Simulation summary

La3Mn2S6Br (P21) by r2SCAN => volume 24.4 Å³ per atom
PdInF6 (P-1) by r2SCAN => mean phonon frequency (Pd) 227 cm-1, mean phonon frequency (In) 174 cm-1, mean phonon frequency (F) 294 cm-1
NaCuAlF6 (C2/c) by r2SCAN+U => field gradient Vzz (Na) 0.54 ×10²¹ V/m², field gradient's asymmetry (Na) 0.46, quadrupole coupling size (Na) 1.37 MHz, highest NQR line (Na) 0.707 MHz, field gradient Vzz (Cu) 30.2 ×10²¹ V/m², field gradient's asymmetry (Cu) 0.08
Ba6BiI5 (C2/m) by r2SCAN+rVV10 => states at Fermi level with spin-orbit coupling 0.54 per eV per atom
ErAs in contact with SiGe(001) by r2SCAN => interface energy 0.95 J/m²
D022 VPd3 (114) by r2SCAN => work function 4.52 eV
CdSe(110) [F-43m]/ScVO4(100) [I41/amd] by r2SCAN+rVV10 with HSE06 band edges => valence offset (film less substrate) 2.57 eV, conduction offset (film less substrate) -0.18 eV
Au4B (R-3m) by r2SCAN => lattice constant a 6.069 Å, lattice constant c 15.34 Å, density 16.26 g/cm³, mean distance to the nearest neighbour 2.350 Å